First-principles data

Ti₂Ga₂N (space group P3̄m1) by r2SCAN+rVV10 → heat of formation -1.01 eV atom⁻¹